| Crystal | Space group | Theory | Result |
|---|---|---|---|
| MoMn4Al | No. 216 | r2SCAN | elastic constant C11 186 GPa; elastic constant C12 45.7 GPa; elastic constant C44 83.6 GPa |
| LaMg3Zn3 | No. 176 | r2SCAN | elastic constant C11 44.5 GPa; elastic constant C12 41.1 GPa; elastic constant C13 42.4 GPa; elastic constant C33 84.0 GPa; elastic constant C44 24.2 GPa |